Calculated properties

Sn2Ta2O7 [Fd-3m] was studied in DFT (r2SCAN), where its incompressibility equals 166 GPa.

As3P [Pmm2] was studied in DFT (r2SCAN), where its average QTAIM atomic volume of As equals 20.9 Å^3 and its average QTAIM atomic volume of P equals 20.8 Å^3.

Within hybrid DFT (HSE06), ordered Zr1.5Ti1.5Ga [P-6m2] (using the Zr3Ti3Sn2 cell parameters) (remark: doubtful: the average over energy may be far from the value at the Fermi level itself, and can even change the other way) is found to have a mean density of states in a window of roughly ±0.2 eV centred on EF of 0.353 states/eV per atom.

Within DFT (r2SCAN), A15 AuZr3 is found to have a formation energy of -0.39 eV per atom.

Within r²SCAN with HSE06 band edges, As at the S position in LaPS [Pnma] (Wyckoff 4c, x = 0.01, y = 0.25, z = 0.31, in the chemical potential limit that most favors the defect) is found to have an energy of formation for net charge +1 with the electron chemical potential at the VBM of 1.02 eV, an energy of formation for net charge 0 with the electron chemical potential at the VBM of 1.24 eV and an energy of formation for net charge -1 with the electron chemical potential at the VBM of 1.52 eV.

Within DFT (r2SCAN), Rh2La5O12 [C2/m] is found to have a mean-field transition temperature TMF of 176 K and a Curie–Weiss temperature of 96 K.

Within DFT (r2SCAN), Cu3RhCa2Ge4 [P-4m2] is found to have a plasma energy of 5.10 eV, a √⟨v_F²⟩ of 6.21 ×10⁵ m/s, a λ × ρ0 of 12.7 ×10⁻¹⁶ Ω m², a lowest Drude plasma frequency of 3.22 eV, a largest principal plasma frequency of 5.82 eV and a ρ0λ along the best axis of 9.74 ×10⁻¹⁶ Ω m².

Pt5PdMg2 [Pbam] was studied in DFT (r2SCAN), where its plasma energy equals 5.04 eV, its √⟨v_F²⟩ equals 3.71 ×10⁵ m/s, its λ × ρ0 equals 8.15 ×10⁻¹⁶ Ω m², its lowest Drude plasma frequency equals 4.73 eV, its largest principal plasma frequency equals 5.21 eV and its ρ0λ along the best axis equals 7.73 ×10⁻¹⁶ Ω m².

Within r²SCAN+U, SnMnZnO4 [P4122] is found to have a maximum on-site magnetic moment of 4.18 μB, a saturation magnetization of 0.00 T and an energy of the lowest non-ferromagnetic order relative to the ferromagnetic state of -34 meV per magnetic atom.

B2 PdCu [Pm-3m] (at 8 GPa) was studied in hybrid DFT (HSE06), where its mean density of states in a window of roughly ±0.2 eV centred on EF equals 0.221 states/eV per atom and its average electron speed at the Fermi level equals 8.794 10⁵ m/s.

A (100)-oriented slab of SnLaMg2Ge (thickness ≈ 9 Å, Al substituted for the outermost Mg) was studied in hybrid DFT (HSE06), where its computed band gap equals 0.00 eV.

Mn5Sr5O13 [P4/m] was studied in r²SCAN+U, where its pressure derivative of the highest mode frequency equals 8.6 cm-1/GPa, its Grüneisen constant of the highest-frequency vibration equals 1.68, its minimum of −∂ln ωi/∂ln V over modes with ωi ≥ 50 cm-1 equals 0.76 and its incompressibility equals 132 GPa.

ordered Hf0.5Zr0.5SiO4 [I-4m2] was studied in DFT (r2SCAN), where its V/N equals 10.9 Å3/atom.

DySm2Na3Se6 [C2/m] was studied in r²SCAN+rVV10, where its V/N equals 25.8 Å3/atom.

Li at the Mg position in ordered Mg0.25Cd0.75Te [I-42m] was studied in hybrid DFT (HSE06) (remark: further charges may be stable), where its transition level (+1/-1) above Ev equals 0.19 eV and its transition level (+1/-1) below Ec equals 1.82 eV.

Within DFT (r2SCAN), AlGa2Ni5 [I4/mmm] is found to have a plasma energy of 4.68 eV, a √⟨v_F²⟩ of 4.38 ×10⁵ m/s, a λ × ρ0 of 10.8 ×10⁻¹⁶ Ω m², a lowest Drude plasma frequency of 4.12 eV, a largest principal plasma frequency of 5.65 eV and a ρ0λ along the best axis of 8.48 ×10⁻¹⁶ Ω m².

Within DFT (r2SCAN), Mn2Tb3C6 [P63/m] is found to have a plasma energy of 2.27 eV, a √⟨v_F²⟩ of 3.66 ×10⁵ m/s, a λ × ρ0 of 37.0 ×10⁻¹⁶ Ω m², a lowest Drude plasma frequency of 1.99 eV, a largest principal plasma frequency of 2.40 eV and a ρ0λ along the best axis of 34.5 ×10⁻¹⁶ Ω m².

In2Au4La [I4/mmm] was studied in DFT-PBEsol, where its lowest zone-centre optic mode frequency (negative when imaginary) equals 29.76 cm-1, its phonon-limited basal-plane resistivity at room temperature equals 19.63 μΩ-cm, its c-axis resistivity due to electron-phonon scattering at room temperature equals 22.86 μΩ-cm, its electron-phonon coupling constant λ equals 0.365 and its mean free path of electrons at room temperature equals 9.075 nm.

GaMn3Cr2 [P4/mmm] was studied in DFT (r2SCAN), where its optical absorption per unit volume of a small spherical particle in water between 400 and 700 nm equals 14 μm²/μm³ and its optical absorption per unit volume of a small spherical particle in water between 700 and 1350 nm equals 6.8 μm²/μm³.

Within DFT (r2SCAN), ordered Cd0.25Hg0.75Te [R3m] (under 1.5 GPa pressure) (remark: without LO-TO splitting) is found to have a highest phonon wavenumber at q = 0 (without LO–TO splitting) of 154 cm-1.

Au2TlRbS2 [Amm2] was studied in r²SCAN+rVV10, where its distance to the convex hull equals 19 meV atom⁻¹, its atomisation energy per atom equals 3.39 eV per atom, its ρ equals 7.51 g/cc and its formation energy E_f calculated with spin–orbit coupling (SOC) equals -0.528 eV per atom.

Within HISS, Zn2AuCaSi [I4mm] (-3.6% axial strain along [100] at fixed cross-section) is found to have a lowest zone-centre optic mode frequency (negative when imaginary) of 97.55 cm-1.

AlCu6Li [P-6m2] was studied in DFT (r2SCAN), where its width of the hyperbolic region equals 0.00 eV and its mean imaginary part of the interband dielectric function from 800 to 2500 nm equals 31.

Within DFT (r2SCAN), MnZr3Sc3As2 [P-62m] is found to have a Sc 3d partial density of states at the Fermi level per eV per Sc atom of 1.05, a Zr 4d partial density of states at the Fermi level per eV per Zr atom of 1.03, a Mn 3d partial density of states at the Fermi level per eV per Mn atom of 0.50, an As 4s partial density of states at the Fermi level per eV per As atom of 0.008 and an As 4p partial density of states at the Fermi level per eV per As atom of 0.14.